Calculated properties

The (001) surface of RuGa3 (P42/mnm) (ending in half a plane of Ga over Ga, from the bulk band edges) was studied in HSE06, where its conduction band minimum below the vacuum level equals 3.67 eV.
Electron transport in Cu2HgGeSe2S2 (Fmm2) was studied in HSE06 + spin-orbit coupling, where its absolute Seebeck coefficient S(T = 900 K) at doping level N = 1e+18 cm⁻³ equals -369 μV K⁻¹, its absolute Seebeck coefficient S(T = 900 K) at doping level N = 1e+19 cm⁻³ equals -201 μV K⁻¹ and its absolute Seebeck coefficient S(T = 900 K) at doping level N = 1e+20 cm⁻³ equals -103 μV K⁻¹.
PdPtAl3 (P3m1) was studied in r2SCAN, where its ħω_p equals 5.58 eV, its root mean square (RMS) electron velocity on the Fermi surface equals 10.5 ×10⁵ m/s, its interconnect figure of merit ρλ equals 16.8 ×10⁻¹⁶ Ω m², its smallest intraband plasma frequency equals 4.47 eV, its maximum plasma energy ħω_p equals 6.06 eV and its product of resistivity and electron mean free path along the most favourable axis equals 14.2 ×10⁻¹⁶ Ω m².
Within r2SCAN+rVV10 with HSE06 band edges, Si on Ga's site in Ga4GeSb2Te (I-42m) (in the growth that favours it most) (remark: further charges may be stable) is found to have a defect formation energy with E_F halfway between the VBM and CBM of 1.12 eV.